Simulation summary

crystal  symmetry  theory  result  expt.
monoclinic thallium strontium plutonium oxide (Tl2SrPu3O12)  C2/m  hybrid DFT (HSE06)  calculated direct gap Eg^dir 2.55 eV  -
tetragonal Ag2ZnSnS4 (silver zinc tin sulfide)  I-42m  hybrid DFT (HSE06)  calculated direct gap Eg^dir 1.40 eV; calculated Eg (with SOC) 1.39 eV; crystal density 4.72 g/cm³; energy above the convex hull of competing phases 19 meV/atom  Ag2ZnSnS4 (pirquitasite, I-4): density 4.822 g/cm³ (X-ray density, natural mineral)
monoclinic hafnium cobalt rhodium arsenide (Hf2CoRhAs2)  Pm  hybrid DFT (HSE06)  calculated direct gap Eg^dir 1.51 eV; calculated Eg (with SOC) 1.34 eV; calculated smallest same-k valence-to-conduction gap with SOC 1.50 eV  -
monoclinic sodium manganese uranium selenide (Na3Mn2USe6)  C2/m  hybrid DFT (HSE06)  calculated direct gap Eg^dir 1.41 eV  -
orthorhombic SrGa2Te2Se2  Cccm  hybrid DFT (HSE06)  calculated direct gap Eg^dir 1.89 eV; calculated Eg (with SOC) 1.72 eV; calculated smallest same-k valence-to-conduction gap with SOC 1.85 eV  -
monoclinic MgP8Te  P2_1/m  hybrid DFT (HSE06)  calculated direct gap Eg^dir 0.88 eV; calculated Eg (with SOC) 0.87 eV  -
Na25Bi3O18  P-3  hybrid DFT (HSE06)  calculated direct gap Eg^dir 1.82 eV  -
monoclinic silver chromium tin sulfide (Ag2Cr2SnS6)  C2/m  hybrid DFT (HSE06)  calculated direct gap Eg^dir 2.70 eV; calculated Eg (with SOC) 2.40 eV  -
rhombohedral indium niobium oxide (InNbO3)  R3m  DFT (r2SCAN)  calculated direct gap Eg^dir 0.97 eV  -
monoclinic calcium scandium chromium oxide (Ca2ScCrO6)  P2_1/c  hybrid DFT (HSE06)  calculated direct gap Eg^dir 1.79 eV  -
Cs3Sn2Cl7  I4/mmm  hybrid DFT (HSE06)  calculated direct gap Eg^dir 1.74 eV; calculated Eg (with SOC) 1.52 eV; calculated smallest same-k valence-to-conduction gap with SOC 1.52 eV  -
tetragonal barium lead chloride (BaPb3Cl8)  I4/mmm  hybrid DFT (HSE06)  calculated direct gap Eg^dir 4.74 eV; calculated Eg (with SOC) 3.82 eV; calculated smallest same-k valence-to-conduction gap with SOC 4.29 eV  -
NaMnF3  Pnma  r²SCAN0  calculated direct gap Eg^dir 6.37 eV  -
orthorhombic palladium sulfide (Pd2S3)  Pmmn  hybrid DFT (HSE06)  calculated direct gap Eg^dir 1.22 eV; calculated Eg (with SOC) 1.06 eV  -
triclinic thallium mercury palladium fluoride (TlHg2PdF8)  P-1  hybrid DFT (HSE06)  calculated direct gap Eg^dir 2.40 eV  -
monoclinic KSrGeCl5  C2/c  hybrid DFT (HSE06)  calculated direct gap Eg^dir 4.93 eV; calculated Eg (with SOC) 4.88 eV  -
cubic lithium gallium rhodium oxide (LiGaRh4O8)  F-43m  GW (G0W0@r²SCAN)  calculated direct gap Eg^dir 2.24 eV; QP weight at the VBM 0.72; QP renormalization factor Z_CBM 0.76; calculated Eg (with SOC) 2.22 eV; calculated smallest same-k valence-to-conduction gap with SOC 2.22 eV  -
triclinic Mn2NbV3(PO4)6  P1  r²SCAN+U  calculated direct gap Eg^dir 1.50 eV  -
tetragonal lithium thallium aluminum selenide (Li2TlAlSe4)  I-4  hybrid DFT (HSE06)  calculated direct gap Eg^dir 2.44 eV; calculated Eg (with SOC) 2.30 eV; calculated smallest same-k valence-to-conduction gap with SOC 2.30 eV  -
triclinic C5H9N2NaO6  P-1  hybrid DFT (HSE06)  calculated direct gap Eg^dir 2.99 eV; calculated Eg (with SOC) 2.96 eV  -
rhombohedral PaOBr2  R3m  hybrid DFT (HSE06)  calculated direct gap Eg^dir 2.09 eV  -
orthorhombic SrSeO3 (strontium selenite)  Pnma  DFT (r2SCAN)  calculated direct gap Eg^dir 4.49 eV  -
rhombohedral TaHSeS  R3m  r²SCAN+rVV10  calculated direct gap Eg^dir 2.39 eV; calculated Eg (with SOC) 1.84 eV  -
triclinic C15H11NO  P-1  hybrid DFT (HSE06)  calculated direct gap Eg^dir 3.53 eV; calculated Eg (with SOC) 3.33 eV  -